Simulation summary

When Ru$_{2}$La in P6/mmm is calculated with PBEsol, the unit cell volume (Z = 1) is 65.81 Å³.

We ran MACE-MPA-0 (machine-learned potential) on AuGe in P6$_{3}$/mmc and found that its unit-cell volume (4 atoms) is 81.73 Å³.

We ran r2SCAN+rVV10 on ZrTaN in P4/nmm and found that its unit cell volume (6 atoms) is 86.22 Å³ and its volume per atom is 14.37 Å³.

We ran LDA on GaYO$_{3}$ in Pm$\bar{3}$m and found that its cell volume V (Z = 1) is 54.61 Å³.

We ran r2SCAN+rVV10 on In$_{6}$SCl$_{4}$ in P4/mnc and found that its cell volume is 603.0 Å³ and its number of atoms in the cell is 22.

We ran HSE06 on Ni$_{2}$BaGe in P6$_{3}$/mmc and found that its unit cell volume (8 atoms) is 163.0 Å³.

We ran PBE on ordered In$_{0.5}$Ga$_{0.5}$Te in R$\bar{3}$m and found that its cell volume V (hexagonal axes, 12 atoms) is 342.1 Å³.

We ran B3LYP on MnPSe$_{3}$ in R$\bar{3}$ (remark: it relaxed far from the starting structure) and found that its volume of the conventional unit cell (hexagonal axes) is 1267 Å³ and its number of formula units Z is 6.